rhombohedral V2Mg2CaO8 (R3m) | r²SCAN | volume of the unit cell (hexagonal axes, 39 atoms): 464.7 Å³
orthorhombic Al2GaP3 (Immm) | SG4 | volume of the unit cell (12 atoms): 191.9 Å³